First-principles data

compound & space group & case & functional & remark & result & expt. \\
\hline
In$_3$CuY$_2$ & P3m1 & - & DFT (r2SCAN) & - & Drude plasma frequency 2.09 eV; square root of the mean-square Fermi velocity 5.16 ×10⁵ m/s; resistivity–mean free path product (ρλ) 60.4 ×10⁻¹⁶ Ω m²; ħω_p,min 1.40 eV; largest principal plasma frequency 2.37 eV; resistivity scaling figure of merit ρλ for the best axis 48.3 ×10⁻¹⁶ Ω m² & - \\
FrAs$_4$O$_6$I & P6/mmm & - & r²SCAN+rVV10 shifted to the HSE06 gap & - & threshold energy for direct absorption of 1 per micrometer 4.27 eV; calculated E$_{onset}$ − E$_g$ 0.70 eV; threshold energy for direct absorption of 10 per micrometer 4.37 eV; α$_{direct}$ at λ = 589 nm 0.00 per μm; ideal solar cell efficiency for a 0.5 μm thick absorber with direct absorption only 0.0 % & - \\
Pb6SSe5 & C2/m & - & HISS & - & elastic Debye temperature θ$_D$ 215.8 K & - \\
SrV$_2$O$_{10}$P$_2$ & Fdd2 & - & r²SCAN+U & the magnetic order is undecided & total magnetic moment per atom 0.13 Bohr magnetons per atom & - \\
rock-salt SrSe & - & - & PBE+D3 & - & enthalpy of formation -2.12 eV atom⁻¹ & formation enthalpy = -385.8 kJ/mol (298 K) \\
Mn$_5$W & F-43m & - & DFT (r2SCAN) & - & maximum spin moment within an atomic sphere 3.64 Bohr magnetons & - \\
SrFe2OS2 & Pmmn & - & DFT (r2SCAN) & - & total magnetic moment per atom 0.00 Bohr magnetons per atom & - \\
Fe4Pt5Ga & P4/mmm & - & DFT (r2SCAN) & - & d ln M/d ln V 0.37; bulk modulus of elasticity 214 GPa & - \\
K3La(AsO4)2 & P21 & - & DFT (r2SCAN) & - & mean atomic volume 15.9 Å^3/atom & - \\
LiSbS$_2$ & R-3 & (4-1-32) surface plane, terminated by a half-occupied layer of Li$_6$Sb$_6$S$_{10}$ over S & DFT (r2SCAN) & - & perpendicular relaxation of the outermost antimony atoms away from the slab's central plane -0.02 Å & - \\
ordered Hf$_{0.25}$Zr$_{0.75}$P & P3m1 & - & DFT (r2SCAN) & - & electronic density of states N(E$_F$) with SO coupling 0.30 per eV per atom; E$_{coh}$ with spin-orbit coupling 6.07 eV atom⁻¹ & - \\
TiCaSrO$_4$ & I4mm & - & DFT (r2SCAN) & - & powder SHG coefficient 1.24 pm/V; max. d$_{SHG}$ (all polarizations parallel) 1.47 pm/V; Miller δ 0.027 pm/V & - \\